DFT results

[PBEsol] tetragonal Fr₂KSbH₂F₄ (No. 139): wavenumber of the lowest-lying optical phonon at the Brillouin zone centre (negative if imaginary) = -120.1 cm-1, direction-averaged optical dielectric constant = 3.353, n∞ (orientational average) = 1.831, birefringence (ne − no) = 0.267
[r2SCAN] hexagonal Nb₄AuGaC₂ (No. 187): CIE L* = 76, CIELAB a* = 4, b* = -3, colour coordinate C* (CIELAB) = 5
[r²SCAN+rVV10] hexagonal Ba₂PdCuBi₂ (No. 187): DOS at EF with SOC = 0.33 per eV per atom
[r²SCAN+rVV10] orthorhombic Er₂TeSe₂ (No. 71): hole effective mass along [100] = 0.32 m_0, effective hole mass along the crystallographic c axis = 0.39 m_0, effective mass of holes in the b direction = 1.3 m_0